Calculations on U9C3P2S4 (P-3m1) with r²SCAN yield a density ρ of 10.91 g/cm³, a cohesive energy of the solid of 6.19 eV per atom and a density of states at the Fermi level of 0.84 per eV per atom.
With r2SCAN+rVV10, we obtain for Nb2Te6I (P21/c, #14) a density ρ of 6.37 g/cm³, a formation energy with respect to competing phases of -4 meV/atom and a cohesive energy of the solid of 3.79 eV per atom.
Experiment gives YScO3 (perovskite, Pnma) a density of 4.931 g/cm³ (from unit-cell volume). With r²SCAN, we obtain for YScO3 (R3c) a density ρ of 4.71 g/cm³, a formation energy with respect to competing phases of 36 meV/atom and a cohesive energy of the solid of 7.17 eV per atom.
With r2SCAN+rVV10, we obtain for the sodium cobalt sulfide NaCoS2 (Pna21, #33) a density ρ of 3.05 g/cm³, a cohesive energy of the solid of 3.75 eV per atom and a density of states at the Fermi level of 0.396 per eV per atom.
Calculations on YScPt2 (Pmn21) with r²SCAN yield a density ρ of 10.73 g/cm³, a formation energy with respect to competing phases of 10 meV/atom, a cohesive energy of the solid of 6.20 eV per atom and a density of states at the Fermi level of 0.54 per eV per atom.
When Pb(SCN)2 (C2/c) is measured, the density is 3.82 g/cm³ (given as specific gravity). With r²SCAN, we obtain for Pb(SCN)2 (lead dithiocyanate) (P-4m2, #115) a density ρ of 3.77 g/cm³, a formation energy with respect to competing phases of 328 meV/atom and a cohesive energy of the solid of 4.66 eV per atom.
With r2SCAN+U, we obtain for the manganese iron chromium oxide MnFeCrO4 (Imma, #74) a density ρ of 4.99 g/cm³ and a formation energy with respect to competing phases of 36 meV/atom.
Calculations on LiHgAlF6 (P-31c) with r²SCAN yield a density ρ of 5.46 g/cm³, a formation energy with respect to competing phases of 0 meV/atom and a cohesive energy of the solid of 4.18 eV per atom.
With GGA-PBEsol, we obtain for the beryllium zinc selenide BeZnSe2 (P-4m2, #115) a density ρ of 4.951 g/cm³, an average nearest-neighbour interatomic distance of 2.292 Å, an average distance from Zn to its 4 nearest neighbors of 2.415 Å and an average distance from Be to its 4 nearest neighbors of 2.251 Å.
Calculations on the iron cobalt silicide Fe9Co16Si7 (Fm-3m, #225) with r²SCAN yield a density ρ of 7.72 g/cm³, a formation energy with respect to competing phases of 6 meV/atom, a cohesive energy of the solid of 5.08 eV per atom and a density of states at the Fermi level of 0.18 per eV per atom.
Calculations on the barium gold iridium oxide Ba2AuIrO6 (I4/m, #87) with r²SCAN yield a density ρ of 8.73 g/cm³, a formation energy with respect to competing phases of 100 meV/atom and a cohesive energy of the solid of 4.79 eV per atom.
When RbIO4 (I41/a) is measured, the density is 3.92 g/cm³. Calculations on RbIO4 (I41/a) with r2SCAN+rVV10 yield a density ρ of 4.17 g/cm³, a formation energy with respect to competing phases of 102 meV/atom and a cohesive energy of the solid of 3.08 eV per atom.
Calculations on Hf3Rh3Ge2Sb (P-62m, #189) with r²SCAN yield a density ρ of 11.91 g/cm³, a cohesive energy of the solid of 5.94 eV per atom and a density of states at the Fermi level of 0.525 per eV per atom.
Calculations on BHS (Cc, #9) with r²SCAN yield a density ρ of 2.16 g/cm³, a formation energy with respect to competing phases of 59 meV/atom and a cohesive energy of the solid of 4.18 eV per atom.
Calculations on Li3Pr2Mg5Bi6 (R3m) with r²SCAN yield a density ρ of 6.17 g/cm³, a formation energy with respect to competing phases of 108 meV/atom and a density of states at the Fermi level of 0.12 per eV per atom.
With r²SCAN, we obtain for the barium iron copper hydride BaFeCuH6 (F-43m, #216) a density ρ of 4.30 g/cm³, a formation energy with respect to competing phases of 278 meV/atom, a cohesive energy of the solid of 2.73 eV per atom and a density of states at the Fermi level of 0.14 per eV per atom.
With GGA-PBE, we obtain for BPO3F2 (Cc) a density ρ of 2.37 g/cm³, a formation energy with respect to competing phases of -9 meV/atom and a cohesive energy of the solid of 5.49 eV per atom.
With GGA-PBE, we obtain for the Tm-Ag-In compound Tm2Ag5In (R-3m, #166) a density ρ of 10.01 g/cm³, a formation energy with respect to competing phases of 31 meV/atom and a density of states at the Fermi level of 0.55 per eV per atom.
Calculations on Sc2ZrO5 (P-1) with DFT-LDA yield a density ρ of 4.83 g/cm³.
Calculations on Na2PbHg3Cl12 (C2/m) with r²SCAN yield a density ρ of 4.09 g/cm³, a formation energy with respect to competing phases of 9 meV/atom and a cohesive energy of the solid of 2.32 eV per atom.
With r²SCAN, we obtain for NaBa3S3Br (R3m, #160) a density ρ of 3.91 g/cm³, a formation energy with respect to competing phases of 70 meV/atom and a cohesive energy of the solid of 4.37 eV per atom.
Calculations on CuBS2 (I-42d, #122) with r2SCAN+rVV10 yield a density ρ of 4.12 g/cm³, a formation energy with respect to competing phases of -30 meV/atom and a cohesive energy of the solid of 4.61 eV per atom.
With r2SCAN+rVV10, we obtain for the rubidium titanium chloride RbTiCl3 (Cm, #8) a density ρ of 3.12 g/cm³ and a cohesive energy of the solid of 4.01 eV per atom.
With GGA-PBE, we obtain for the lithium vanadium bromide LiVBr3 (R-3c, #167) a density ρ of 4.02 g/cm³, a formation energy with respect to competing phases of 107 meV/atom and a cohesive energy of the solid of 3.27 eV per atom.
With r2SCAN+rVV10, we obtain for the cesium neodymium telluride CsNd2Te6 (I4/mmm, #139) a density ρ of 6.34 g/cm³ and a density of states at the Fermi level of 0.17 per eV per atom.
With r²SCAN, we obtain for the Sc-Co-Ni-Bi compound Sc3CoNi2Bi3 (Imm2, #44) a density ρ of 8.63 g/cm³, a formation energy with respect to competing phases of 73 meV/atom, a cohesive energy of the solid of 4.25 eV per atom and a density of states at the Fermi level of 0.35 per eV per atom.
With r²SCAN, we obtain for the Fe-Rh-Pd-Al compound FeRh3PdAl3 (R-3m, #166) a density ρ of 8.53 g/cm³, a cohesive energy of the solid of 5.35 eV per atom and a density of states at the Fermi level of 0.483 per eV per atom.
With r2SCAN+rVV10, we obtain for the yttrium mercury chloride Y4HgCl12 (C2/m, #12) a density ρ of 3.86 g/cm³ and a cohesive energy of the solid of 4.52 eV per atom.
Calculations on the cerium hafnium nitride CeHfN2 (R-3m, #166) with r²SCAN yield a density ρ of 10.68 g/cm³, a formation energy with respect to competing phases of -62 meV/atom, a cohesive energy of the solid of 6.85 eV per atom and a density of states at the Fermi level of 0.47 per eV per atom.
Calculations on anti-Th3P4-type Nd4Sb3 with r2SCAN+rVV10 yield a density ρ of 7.39 g/cm³, a formation energy with respect to competing phases of 9 meV/atom and a density of states at the Fermi level of 0.99 per eV per atom.
Calculations on the Mg-Pd-Cu compound MgPdCu (Pnma, #62) with r²SCAN yield a density ρ of 7.44 g/cm³, a formation energy with respect to competing phases of 110 meV/atom, a cohesive energy of the solid of 3.60 eV per atom and a density of states at the Fermi level of 0.31 per eV per atom.
Calculations on BaBeGeO4 (Cm) with r²SCAN yield a density ρ of 4.65 g/cm³, a formation energy with respect to competing phases of 13 meV/atom and a cohesive energy of the solid of 5.64 eV per atom.